Task: estimate the r²SCAN result for BCu2InSe4 (space group I-4, no. 82).
Answer: bulk over shear modulus 2.32, longitudinal sound speed 4.54 km/s, transverse sound speed 2.37 km/s, mean sound speed 2.66 km/s, Debye temperature 289 K and minimum lattice thermal conductivity 0.69 W/(m K)

Q: What does r²SCAN give for Mn3Sc2Si4 (space group P21/c, no. 14) (remark: metallic, and in good metals electrons carry most of the heat)?
A: The bulk over shear modulus is 1.08, the longitudinal sound speed is 6.53 km/s, the transverse sound speed is 4.20 km/s, the mean sound speed is 4.62 km/s, the Debye temperature is 563 K and the minimum lattice thermal conductivity is 1.4 W/(m K).

Q: What does r²SCAN give for Co4Ge2Si2Ti3 (space group Immm, no. 71) (remark: metallic, and in good metals electrons carry most of the heat)?
A: The bulk over shear modulus is 1.67, the longitudinal sound speed is 6.82 km/s, the transverse sound speed is 3.94 km/s, the mean sound speed is 4.37 km/s, the Debye temperature is 552 K and the minimum lattice thermal conductivity is 1.5 W/(m K).

Task: estimate the r²SCAN result for Mg3Ru2Y2 (space group C2/m, no. 12) (remark: metallic, and in good metals electrons carry most of the heat).
Answer: bulk over shear modulus 2.68, longitudinal sound speed 4.43 km/s, transverse sound speed 2.21 km/s, mean sound speed 2.48 km/s, Debye temperature 264 K and minimum lattice thermal conductivity 0.63 W/(m K)

Q: What does r²SCAN give for AgCuIn2Sn2S8 (space group Imm2)?
A: The bulk over shear modulus is 2.61, the longitudinal sound speed is 4.77 km/s, the transverse sound speed is 2.40 km/s, the mean sound speed is 2.69 km/s, the Debye temperature is 287 K and the minimum lattice thermal conductivity is 0.68 W/(m K).

Task: estimate the r2SCAN+rVV10 result for As2BiTe3Y6 (space group C2/m, no. 12) (remark: metallic, and in good metals electrons carry most of the heat).
Answer: bulk over shear modulus 1.61, longitudinal sound speed 4.47 km/s, transverse sound speed 2.60 km/s, mean sound speed 2.89 km/s, Debye temperature 284 K and minimum lattice thermal conductivity 0.59 W/(m K)

Q: What does r²SCAN give for Rh2CuTe (space group I4/mmm) (remark: metallic, and in good metals electrons carry most of the heat)?
A: The bulk over shear modulus is 3.35, the longitudinal sound speed is 4.78 km/s, the transverse sound speed is 2.21 km/s, the mean sound speed is 2.49 km/s, the Debye temperature is 301 K and the minimum lattice thermal conductivity is 0.84 W/(m K).

Q: What does r²SCAN give for Ga2HfPt9 (space group P4/mmm, no. 123) (remark: metallic, and in good metals electrons carry most of the heat)?
A: The bulk over shear modulus is 2.88, the longitudinal sound speed is 4.33 km/s, the transverse sound speed is 2.11 km/s, the mean sound speed is 2.37 km/s, the Debye temperature is 284 K and the minimum lattice thermal conductivity is 0.77 W/(m K).

Q: What does r²SCAN give for LaRh2SbP (space group P4/nmm) (remark: metallic, and in good metals electrons carry most of the heat)?
A: The bulk over shear modulus is 2.21, the longitudinal sound speed is 5.09 km/s, the transverse sound speed is 2.70 km/s, the mean sound speed is 3.02 km/s, the Debye temperature is 334 K and the minimum lattice thermal conductivity is 0.81 W/(m K).

Q: What does r²SCAN give for Ga2Pd6Sb (space group P-62m, no. 189) (remark: metallic, and in good metals electrons carry most of the heat)?
A: The bulk over shear modulus is 4.60, the longitudinal sound speed is 4.15 km/s, the transverse sound speed is 1.70 km/s, the mean sound speed is 1.93 km/s, the Debye temperature is 229 K and the minimum lattice thermal conductivity is 0.67 W/(m K).

Q: What does r2SCAN+rVV10 give for AuCl8H2Tl (space group P-1, no. 2)?
A: The bulk over shear modulus is 2.08, the longitudinal sound speed is 2.12 km/s, the transverse sound speed is 1.15 km/s, the mean sound speed is 1.28 km/s, the Debye temperature is 131 K and the minimum lattice thermal conductivity is 0.29 W/(m K).

Q: What does r²SCAN give for CaGa2Mg3 (space group Immm, no. 71) (remark: metallic, and in good metals electrons carry most of the heat)?
A: The bulk over shear modulus is 1.37, the longitudinal sound speed is 5.35 km/s, the transverse sound speed is 3.26 km/s, the mean sound speed is 3.60 km/s, the Debye temperature is 379 K and the minimum lattice thermal conductivity is 0.83 W/(m K).